r²SCAN gives BaPd2In9 (P6/mmm) a main component V_zz of the EFG tensor at Ba of 0.67 ×10²¹ V/m², a (V_xx − V_yy)/V_zz at the Ba site of 0.00, an unsigned quadrupole coupling constant (QCC) of Ba of 3.79 MHz, a position of the highest-frequency peak in the barium NQR spectrum of 1.90 MHz, a main component V_zz of the EFG tensor at Pd of -0.48 ×10²¹ V/m² and a (V_xx − V_yy)/V_zz at the Pd site of 0.00.